Ti3Ag2NiGaAl2 (Amm2) by HSE06 → cell volume V (18 atoms) 279.8 Å³, volume per atom 15.55 Å³
PdBaSeS (P2<sub>1</sub>/m) by PET-OMat-S+D3(BJ) (machine-learned potential) → cell volume V (Z = 2) 210.7 Å³
Cs3Bi2Br9 (P-3m1) by r2SCAN+rVV10 → cell volume V (Z = 1) 528.8 Å³
BeMgGe<sub>2</sub>P<sub>4</sub> (I-4) by HSE06 → cell volume V (16 atoms) 313.6 Å³
AuBa (P6<sub>3</sub>/mmc) by LDA → cell volume V (8 atoms) 298.5 Å³, volume per atom 37.31 Å³
Ti6InPb (Pm-3) by PET-OMAD-S (machine-learned potential) → cell volume V (8 atoms) 140.6 Å³, volume per atom 17.58 Å³
CsAuGa (Cmce) by r²SCAN → cell volume V (Z = 8) 916.3 Å³, volume per atom 38.18 Å³
AlGa<sub>2</sub>P<sub>3</sub> (Cmc2<sub>1</sub>) by PET-OMat-S (machine-learned potential) → cell volume V 501.4 Å³, number of formula units Z 4, volume per atom 20.89 Å³